formula  symmetry  functional  result
Fe2AgSe2  I4/mmm  revTPSS  cell volume V (Z = 2) 168.2 Å³; volume per atom 16.82 Å³
W3BC3  Imm2  PET-OMat-S (machine-learned potential)  cell volume V (Z = 2) 143.9 Å³
LiLaTe2  R-3m  DFT-r2SCAN  cell volume V (hexagonal axes) 385.4 Å³; number of formula units Z 3
VW2N3  P-6m2  SevenNet-0 (machine-learned potential)  cell volume V 59.74 Å³; number of atoms in the cell 6; volume per atom 9.957 Å³